Computed values

Within r2SCAN with spin–orbit coupling, PdV2O6 [C2/c] (remark: The undoped crystal's own electrons and holes change the coefficient by 10 μV/K or more up to 10¹⁸ per cm³ at 600 K and up to 10¹⁹ at 900 K, and the second set's often at heavier doping and lower temperature too. Those values hang on the gap, and on giving electrons and holes the same relaxation time. r2SCAN usually makes a gap too narrow. HSE06 gives these bands a gap of 1.99 eV) is found to have an intrinsic Seebeck coefficient at 600 K with DOS scattering of 246 uV/K and an intrinsic Seebeck coefficient at 900 K with DOS scattering of 258 uV/K.
Ca₂CuZn₂P₃ [P6₃/mmc, no. 194] was studied in HSE06 with spin–orbit coupling, where its intrinsic Seebeck coefficient at 600 K with DOS scattering equals 586 uV/K and its intrinsic Seebeck coefficient at 900 K with DOS scattering equals 431 uV/K.
Co2Si-type Sr₂Ge was studied in r2SCAN with spin–orbit coupling (remark: The undoped crystal's own electrons and holes change the coefficient by 10 μV/K or more up to 10¹⁸ per cm³ at 600 K and up to 10¹⁹ at 900 K, and the second set's often at heavier doping and lower temperature too. Those values, of which some even have their sign reversed, hang on the gap, and on giving electrons and holes the same relaxation time. r2SCAN usually makes a gap too narrow), where its intrinsic Seebeck coefficient at 600 K with DOS scattering equals -560 uV/K and its intrinsic Seebeck coefficient at 900 K with DOS scattering equals -375 uV/K.
Within r2SCAN with spin–orbit coupling, chalcopyrite CuAlTe₂ is found to have an intrinsic Seebeck coefficient at 900 K with DOS scattering of 333 uV/K.